Task: estimate the hybrid DFT (HSE06) result for RhPd₅ (101) (space group P4/mmm, tetragonal) (10.6 Å film).
Answer: work function 4.84 eV

Task: estimate the DFT (r2SCAN) result for fluorite-type CoSi₂ (100) (Co-terminated, with 2 Si beneath).
Answer: work function 3.86 eV
Experiment gives CoSi2 (Fm-3m) a work function of 4.4 eV.

Task: estimate the DFT (r2SCAN) result for AlTi₆O₃ (0001) (space group P6₃/mmc, hexagonal).
Answer: work function 4.55 eV

Q: What does DFT (LDA) give for an isolated sheet of SnZrS₂Se₂ (on the lattice of SnGeS2Se2) (remark: doubtful)?
A: The work function is 5.95 eV.

Q: What does DFT (PBEsol) give for Sc₃Cu₄Si₄ (121) (space group Immm, orthorhombic)?
A: The work function is 4.33 eV.

Task: estimate the r2SCAN+rVV10 result for Ru₄FeIr₄ (110) (space group I4/mmm, tetragonal) (11.3 Å film).
Answer: work function 5.22 eV

Task: estimate the DFT (r2SCAN) result for ordered YMg₀.₇₅Zn₀.₂₅ (110) (space group P4/mmm, tetragonal).
Answer: work function 3.61 eV

Q: What does DFT (r2SCAN) give for Ta₅Ge₃ (310) (space group I4/mcm, tetragonal)?
A: The work function is 4.45 eV.

Task: estimate the DFT (r2SCAN) result for CaYRh₂Zn (011) (space group Imm2, orthorhombic) (Zn-terminated, with Rh and Y beneath).
Answer: work function 4.11 eV

Task: estimate the DFT (r2SCAN) result for TiMnCo (110) (space group Cmcm, orthorhombic).
Answer: work function 4.16 eV

Q: What does DFT (r2SCAN) give for Mn₃AlC (111) (space group Pm-3m, cubic) (terminated by a half-occupied layer of C, with Mn₃Al beneath)?
A: The work function is 4.71 eV.

Task: estimate the DFT (r2SCAN) result for Tb₂FeCo₃ (20-25) (space group R-3m, rhombohedral).
Answer: work function 3.10 eV

Q: What does DFT (r2SCAN) give for YGa₆ (201) (space group P4/nbm, tetragonal) (Ga-terminated, with Ga and YGa₂ beneath)?
A: The work function is 4.22 eV.

Q: What does DFT (r2SCAN) give for Nb₄CoSi (221) (space group P4/mcc, tetragonal) (no spin)?
A: The work function is 4.09 eV.

Task: estimate the DFT (r2SCAN) result for BaPtGa (100) (space group P2₁3, cubic) (Pt-terminated, with BaGa beneath).
Answer: work function 2.85 eV

Q: What does DFT (r2SCAN) give for MgNiIr (101) (space group Imma, orthorhombic) (Ni-terminated, with Mg beneath)?
A: The work function is 3.42 eV.

Q: What does DFT (r2SCAN) give for the (110) surface of NbIr3 (space group Pm-3m) (ending in 2 Ir over NbIr)?
A: The work function is 4.53 eV.

Task: estimate the DFT (r2SCAN) result for ScPtIn (30-32) (space group P-62m, hexagonal).
Answer: work function 4.00 eV

Task: estimate the DFT (r2SCAN) result for FeCo₂Ge₂ (101) (space group Pmma, orthorhombic) (Ge-terminated, with Co beneath).
Answer: work function 4.63 eV

Q: What does DFT (r2SCAN) give for Fe₅Ga (010) (space group Cmmm, orthorhombic) (FeGa-terminated, with Fe beneath)?
A: The work function is 4.64 eV.

Q: What does DFT (PBEsol) give for Fe₃N₂ (001) (space group Pnma, orthorhombic) (11.0 Å film)?
A: The work function is 4.96 eV.

Task: estimate the DFT (r2SCAN) result for CeNiC₂ (111) (space group Amm2, orthorhombic) (C-terminated, with C and Ce beneath).
Answer: work function 2.85 eV

Task: estimate the DFT (r2SCAN) result for the (001) surface of Ti4NiPd (space group P4/mmm) (ending in Ti over Ti and Ni).
Answer: work function 3.58 eV

Task: estimate the DFT (r2SCAN) result for the (100) surface of NiPd5 (space group P4/mmm) (ending in NiPd2 over 3 Pd).
Answer: work function 4.52 eV

Q: What does hybrid DFT (HSE06) give for Ti₅In₂Bi (100) (space group I4/mmm, tetragonal) (6.3 Å film)?
A: The work function is 4.15 eV.

Q: What does DFT (r2SCAN) give for TaNi₂P₂ (11-20) (space group P-3m1, trigonal) (14.6 Å film)?
A: The work function is 4.79 eV.

Q: What does DFT (r2SCAN) give for Fe₄Ga (101) (space group I4/m, tetragonal) (terminated by a half-occupied layer of Fe, with Fe and Ga beneath)?
A: The work function is 3.89 eV.

Q: What does DFT (r2SCAN) give for Ta₂Mo₁₆H₃Te₂₄ (001) (space group P-1, triclinic)?
A: The work function is 4.97 eV.

Task: estimate the DFT (PBEsol) result for La₂NiAu₂ (010) (space group C2/m, monoclinic) (8.0 Å film).
Answer: work function 3.31 eV

Q: What does DFT (r2SCAN) give for MgPt₇Ge₂ (101) (space group I4/mmm, tetragonal) (terminated by a half-occupied layer of Mg, with Pt beneath)?
A: The work function is 4.60 eV.

Q: What does DFT (r2SCAN) give for the (310) surface of La5Ni2Cu5 (space group C2/m) (no spin)?
A: The work function is 3.04 eV.

Q: What does DFT (r2SCAN) give for AlB2-type YB₂ (11-22)?
A: The work function is 3.02 eV.